Simulation summary

compound  symmetry  theory  result
V15Ru  Pm-3m  r2SCAN meta-GGA  net magnetization 0.17 T; electron spin polarisation at εF -20 %
Sr3Ga2Si  Pnma  r2SCAN meta-GGA  Sr 4d contribution to N(EF) in states per eV per Sr atom 0.58; Ga 4s contribution to N(EF) in states per eV per Ga atom 0.026; Ga 4p contribution to N(EF) in states per eV per Ga atom 0.57; Si 3p contribution to N(EF) in states per eV per Si atom 0.33
Ti4AuGeN2  P-6m2  r2SCAN meta-GGA  bulk modulus B 187 GPa
HgSnF6  R-3  r2SCAN+rVV10  magnetic moment 0.0 Bohr magnetons per atom
Ba4PdAu2  C2/m  r2SCAN meta-GGA  elastic constant C44 11.1 GPa; elastic constant C55 10.1 GPa; elastic constant C66 6.3 GPa; elastic constant C15 -2.1 GPa; elastic constant C25 2.2 GPa; elastic constant C35 2.3 GPa
KBr(100) (Fm-3m) deposited on Rb2S5(001) (P2_12_12_1)  -  r2SCAN+rVV10  work of separation 0.278 J m⁻²; d_min (film–substrate) 3.32 angstrom; dipole-induced potential shift at the interface -0.0470 eV
IrVSe4  Cm  r2SCAN+rVV10  interband ε2 at 3 eV 15; interband ε2 at 5 eV 7.9
Ba2OSe  I-42d  r2SCAN+rVV10 shifted to the HSE06 gap  no(589 nm) 2.27; index of refraction along c at a wavelength of 589 nm 2.16
SrRhGa2  Cmcm  r2SCAN meta-GGA  interband ε2 at 0.5 eV 57; interband ε2 at 0.75 eV 34; interband ε2 at 1 eV 29; interband ε2 at 1.25 eV 25; interband ε2 at 1.5 eV 22; interband ε2 at 2 eV 8.9
YbAuIn2  Cmcm  r2SCAN meta-GGA  Yb 5d orbital occupancy per atom 1.8; EF-referenced center of mass of the occupied Yb 5d partial DOS -3.53 eV; Yb 4f orbital occupancy per atom 13.8; EF-referenced center of mass of the occupied Yb 4f partial DOS -0.28 eV; Au 5d orbital occupancy per atom 9.5; EF-referenced center of mass of the occupied Au 5d partial DOS -5.24 eV
CaPd5Si2  Immm  r2SCAN meta-GGA  Re(ε) at 633 nm -5.7; Im(ε) at 633 nm 17
BeCuGaSe3  Cc  GLLB-SC  theoretical bandgap 2.1 eV